First-principles data

Within r2SCAN, tetragonal Fe2IrSi in P4mm, #99 is found to have a DOS(EF) of 0.30 per eV per atom.
Within r2SCAN, monoclinic CaB2O4 in Cc, #9 is found to have an energy above the convex hull of 94 meV/atom, a cohesive energy of 6.53 eV/atom and a ρ of 3.01 g/cc. As measured, CaB2O4 (calciborite, Pccn) has a density of 2.88 g/cm³.
Within r2SCAN with HSE06 band edges, a Zr-for-Sc substitution (Zr(Sc)) in triclinic Au3ScO6 in P-1, #2 (atomic chemical potentials pinned by the products of host decomposition) (remark: further charges may be stable) is found to have an E_form (EF at midgap) of 0.74 eV.
Within r2SCAN, rhombohedral BaSeO3 in R3c, #161 is found to have a m*_DOS (electrons) of 1.6 mₑ, an effective DOS Nc (T = 300 K) of 4.9e+19 per cm³, an energy separation to the next conduction band of 0.00 eV, a hole effective mass of 1.2 mₑ, a density of states effective mass of holes of 1.1 mₑ and an effective density of states at the valence band edge at 300 K of 2.9e+19 per cm³.
monoclinic Ag2PuBr6 in P21/c, #14 was studied in r2SCAN+rVV10, where its effective density of states at the valence band edge at 300 K equals 1.1e+20 per cm³, its energy offset ΔE to the next same-spin valence band equals 0.00 eV and its absolute VBM↑–VBM↓ separation equals 0.12 eV.
The (001) surface of Gd2Si2O7 in P21/c (ending in O over O and GdO2, from the bulk band edges) was studied in HSE06, where its E_vac − E_CBM equals 1.17 eV.
Within r2SCAN+rVV10 with HSE06 band edges, a native Cd interstitial (Cd(i)) in rhombohedral ordered Mg0.5Cd0.5Se in R3m, #160 (remark: further charges may be stable) is found to have an E(+2/0) - E_VBM of 2.11 eV and an E_CBM - E(+2/0) of 0.20 eV.
YCuZnP2 in P3m1 was studied in r2SCAN, where its hole eff. mass (ab plane) equals 0.22 mₑ and its m*h,∥c equals 0.53 mₑ.